With r2SCAN+rVV10, we obtain for P4$_{2}$/mnm FeGa$_{3}$(111) on Pnma SnS(100) a work of separation of 0.903 J/m², a shortest distance across of 2.47 Å and an interface dipole of 0.305 eV.
With r2SCAN+rVV10, we obtain for Fm$\bar{3}$m MgS(100) on Aea2 Si$_{2}$CN$_{4}$(100) a work of separation of 0.676 J/m², a shortest distance across of 2.02 Å and an interface dipole of -1.53 eV.
Calculations on I4/mmm In(001) on P4/mmm TaRu(101) with r2SCAN+rVV10 yield a work of separation of 2.39 J/m², a shortest distance across of 2.83 Å and a contact potential of -0.652 eV.
Calculations on Fm-3m GdSb(100) on I41/amd YVO4(110) with r2SCAN+rVV10 (remark: this method failed a lab check: work of separation) yield a work of separation of 0.870 J/m².
Calculations on P6$_{3}$/mmc InSe(0001) on I4$_{1}$/amd ScVO$_{4}$(101), lattice match 2 with r2SCAN+rVV10 yield a work of separation of 0.361 J/m², a shortest distance across of 2.96 Å and an interface dipole of -0.181 eV.
With r2SCAN+rVV10, we obtain for Fm-3m ErAs(100) on Fd-3m LuIr2(100) a work of separation of 2.24 J/m², a shortest distance across of 2.39 Å and a contact potential of -0.75 eV.
With r2SCAN+rVV10, we obtain for R3m NiS(11$\bar{2}$0) on I$\bar{4}$2d CuGaTe$_{2}$(110) (remark: this method failed a lab check: work of separation) a work of separation of 0.50 J/m².
Calculations on Ru(0001)/scheelite-structured CaWO$_{4}$(001) with r2SCAN+rVV10 (remark: this method failed a lab check: a work of adhesion's change between two substrates) yield a work of separation of 0.960 J/m², a work of adhesion (at most twice the metal's surface energy) of 0.956 J/m² and a contact angle of 135 degrees.
With r2SCAN+rVV10, we obtain for Ni(111)/TaN-terminated TaN(10$\bar{1}$1) (tungsten carbide type) a work of separation of 3.77 J/m², a work of adhesion (at most twice the metal's surface energy) of 3.77 J/m², a contact angle of 58 degrees and a spacing of 1.92 Å.
Calculations on Mo(110)/ZrO$_{2}$(101) (tetragonal zirconia type) with r2SCAN+rVV10 (remark: this method failed a lab check: a work of adhesion's change between two substrates) yield a work of separation of 1.84 J/m², a work of adhesion (at most twice the metal's surface energy) of 1.84 J/m² and a contact angle of 117 degrees.
Calculations on Fm$\bar{3}$m LiCl(100) on P6$_{3}$mc CdSe(11$\bar{2}$0) with r2SCAN+rVV10 yield a work of separation of 0.225 J/m², a shortest distance across of 2.86 Å and an interface dipole of 0.0605 eV.
With r2SCAN+rVV10, we obtain for P4/nmm BaHCl(001) on F$\bar{4}$3m GaAs(110) a work of separation of 0.20 J/m², a shortest distance across of 3.34 Å and an interface dipole of 0.00 eV.